{"compound": "Li3Mg2OsO6", "space_group": "Fddd, orthorhombic", "method": "r²SCAN", "cell volume [Å³]": 865.9, "number of atoms in the cell": 96, "volume per atom [Å³]": 9.020}
{"compound": "Ca2PCl", "space_group": "R-3m, rhombohedral", "method": "r²SCAN", "volume of the conventional unit cell (hexagonal axes, 12 atoms) [Å³]": 305.4}
{"compound": "MoNi3", "space_group": "Pmmn, orthorhombic", "method": "r²SCAN", "unit-cell volume [Å³]": 92.24, "number of formula units Z": 2}
{"compound": "hcp metallic lead", "space_group": "P63/mmc, hexagonal", "method": "PBE", "unit cell volume (2 atoms) [Å³]": 63.37}
{"compound": "NaPd3Si2", "space_group": "Imm2", "method": "r²SCAN", "cell volume [Å³]": 391.9, "number of formula units Z": 4, "volume per atom [Å³]": 16.33}
{"compound": "SnSb3", "space_group": "Pmm2, orthorhombic", "method": "HSE06", "cell volume [Å³]": 120.3, "number of atoms in the cell": 4}
{"compound": "Ti2BeGe2", "space_group": "P4/mbm, tetragonal", "method": "r²SCAN", "unit cell volume (Z = 2) [Å³]": 148.2}
{"compound": "cesium strontium chloride (CsSrCl3)", "space_group": "Imma, orthorhombic", "method": "r²SCAN", "conventional cell volume [Å³]": 714.6, "number of atoms in the cell": 20}
{"compound": "Ru3Ni", "space_group": "Imm2, orthorhombic", "method": "r2SCAN+rVV10", "unit cell volume [Å³]": 102.0, "number of formula units Z": 2, "volume per atom [Å³]": 12.75}
{"compound": "LaBiCu2O4", "space_group": "P-3m1, trigonal", "method": "r²SCAN", "conventional cell volume [Å³]": 141.6, "number of formula units Z": 1, "volume per atom [Å³]": 17.70}
{"compound": "ScIn3O3", "space_group": "R-3", "method": "r²SCAN", "volume of the conventional unit cell (hexagonal axes) [Å³]": 821.9, "number of atoms in the cell": 42}
{"compound": "Ti2SiN4", "space_group": "Imma, orthorhombic", "method": "r²SCAN", "unit cell volume (56 atoms) [Å³]": 558.9}
{"compound": "LiNiRuO4", "space_group": "Imma, orthorhombic", "method": "r2SCAN+U", "unit cell volume [Å³]": 297.6, "number of formula units Z": 4}
{"compound": "Pd30Rh6Te23", "space_group": "P1, triclinic", "method": "r²SCAN", "conventional cell volume [Å³]": 1261, "number of atoms in the cell": 59, "volume per atom [Å³]": 21.38}
{"compound": "dhcp cobalt", "method": "PET-OMat-S (machine-learned potential)", "cell volume [Å³]": 43.39, "number of atoms in the cell": 4}
{"compound": "CsCl-type ruthenium monosilicide", "space_group": "Pm-3m, cubic", "method": "PBEsol", "cell volume V (2 atoms) [Å³]": 24.66, "volume per atom [Å³]": 12.33}
{"compound": "BaHg3Bi2", "space_group": "C2/m, monoclinic", "method": "r2SCAN+rVV10", "volume of the unit cell [Å³]": 743.8, "number of formula units Z": 4, "volume per atom [Å³]": 30.99}
{"compound": "HfCoB", "space_group": "P-62m, hexagonal", "method": "PBEsol", "unit-cell volume [Å³]": 103.1, "number of atoms in the cell": 9, "volume per atom [Å³]": 11.45}
{"compound": "CaSnF6", "space_group": "Fm-3m, cubic", "method": "r²SCAN", "unit-cell volume [Å³]": 598.4, "number of formula units Z": 4, "volume per atom [Å³]": 18.70}
{"compound": "CuHg2BS4", "space_group": "I-4, tetragonal", "method": "MACE-MPA-0+D3(BJ) (machine-learned potential)", "unit cell volume [Å³]": 302.2, "number of formula units Z": 2}
{"compound": "Ni6GeTe2", "space_group": "I4mm", "method": "r²SCAN", "conventional cell volume (Z = 2) [Å³]": 258.8, "volume per atom [Å³]": 14.38}
{"compound": "Cs3Sc3ZrS8", "space_group": "R-3m, rhombohedral", "method": "r2SCAN+rVV10", "volume of the unit cell (hexagonal axes, 45 atoms) [Å³]": 1202}
{"compound": "ZnSbP", "space_group": "P1", "method": "r²SCAN", "cell volume [Å³]": 137.8, "number of atoms in the cell": 6, "volume per atom [Å³]": 22.96}
{"compound": "Hg2Cd5S7", "space_group": "I-4m2, tetragonal", "method": "Stillinger-Weber (force field)", "cell volume [Å³]": 697.7, "number of atoms in the cell": 28, "volume per atom [Å³]": 24.92}
{"compound": "CaAuMgSi2", "space_group": "I-4m2", "method": "PET-MAD-S 1.6 (machine-learned potential)", "cell volume V (10 atoms) [Å³]": 194.2}
{"compound": "KAuCl2", "space_group": "P63/mmc, hexagonal", "method": "PBEsol", "conventional cell volume (Z = 2) [Å³]": 301.1, "volume per atom [Å³]": 37.64}
{"compound": "UPt2Sn", "space_group": "P63/mmc", "method": "LDA", "cell volume V (8 atoms) [Å³]": 165.1, "volume per atom [Å³]": 20.63}
{"compound": "AlSi2Bi", "space_group": "P2221, orthorhombic", "method": "r2SCAN+rVV10", "volume of the unit cell [Å³]": 205.2, "number of atoms in the cell": 8}
{"compound": "SnGe4Se5", "space_group": "R3m", "method": "r2SCAN+rVV10", "volume of the unit cell (hexagonal axes) [Å³]": 714.3, "number of formula units Z": 3}
{"compound": "AuMg5Ga4", "space_group": "R-3m", "method": "PET-MAD-S 1.6 (machine-learned potential)", "volume of the conventional unit cell (hexagonal axes) [Å³]": 569.1, "number of formula units Z": 3}
{"compound": "SnHf2S2Se4", "space_group": "P3m1, trigonal", "method": "rev-vdW-DF2", "volume of the conventional unit cell (9 atoms) [Å³]": 218.7}
{"compound": "Sn3N4", "space_group": "I-43d", "method": "PBEsol", "unit-cell volume (28 atoms) [Å³]": 409.4}